SrRh₂P₂ in I4/mmm by phonons alone in r2SCAN, at 300 K => mean free path of conduction electrons at 300 K with the r2SCAN meta-GGA 4.0 nm
BaCa₃Ga₂ in Cmmm by DFT (r2SCAN) => 11 component of the elastic stiffness tensor in Voigt notation 30.3 GPa, 12 component of the elastic stiffness tensor in Voigt notation 18.9 GPa, 13 component of the elastic stiffness tensor in Voigt notation 27.2 GPa, 22 component of the elastic stiffness tensor in Voigt notation 38.2 GPa, 23 component of the elastic stiffness tensor in Voigt notation 11.9 GPa, 33 component of the elastic stiffness tensor in Voigt notation 33.6 GPa
GaAsO4·H2O in C2/c by DFT (r2SCAN) => volume per atom 10 A^3/atom
IrCrO₄ in Cmmm by hybrid DFT (HSE06) (remark: doubtful) => highest spin moment of any atom 2.649 μB
CaIr₂P₂(101̄0)/tetragonal HfO₂(101) by r2SCAN+rVV10 => work of separation W_sep 1.21 J/m², shortest film–substrate distance 2.12 Å, potential step due to the interface dipole -0.61 eV
La3Mo2N6 in I4/mmm, (101) surface by DFT (r2SCAN) => specific surface energy 1.2 J/m²
Ba₂V₂OSe₂F₂ in I4/mmm by DFT (r2SCAN) => Vzz(Se) -2.58 ×10²¹ V/m², ηQ(Se) 0.00, Vzz(F) 1.05 ×10²¹ V/m², ηQ(F) 0.00
PrNi₃In₆ in Pmmn by DFT (r2SCAN) (remark: metallic, and in good metals electrons carry most of the heat) => bulk/shear modulus ratio 1.96, vl 4.17 km s⁻¹, speed of sound (transverse waves) 2.30 km s⁻¹, Debye velocity 2.56 km s⁻¹, Debye temperature TD 282 K, lower limit of lattice thermal conductivity 0.66 W m-1 K-1